Calculated properties

At the r2SCAN+U shifted to the HSE06 gap level, sodium nickel manganese oxide (Na$_2$Ni$_2$MnO$_6$) [C2/m] shows a refractive index n$_c$ at 589 nm of 2.01, a n(589 nm) for E ⊥ bc of 2.42 and a b-axis refractive index at 589 nm of 2.62.